Computed values

Task: estimate the r2SCAN+rVV10 result for SrLaAgTe3 [P21/m, no. 11].
Answer: formation enthalpy -1.48 eV per atom

Task: estimate the r2SCANh result for NdPaO4 [R-3m].
Answer: electronic part of the relative permittivity (εel) 4.66, minimum optical phonon frequency at q = 0 109 cm⁻¹ and highest Γ-point phonon frequency including LO–TO splitting 655 cm⁻¹

Task: estimate the r2SCAN+U result for Ba2MgMo4O10(SeO3)4 [P1, no. 1].
Answer: absolute difference between majority- and minority-spin VBM energies 1.47 eV and conduction band edge splitting ΔEc between spin channels 0.04 eV

Task: estimate the G0W0 from r2SCAN result for cubic AlP (on the r2SCAN structure).
Answer: calculated Eg 2.72 eV
Experiment gives AlP (F-43m) a band gap of 2.5 eV (sphalerite, 298 K).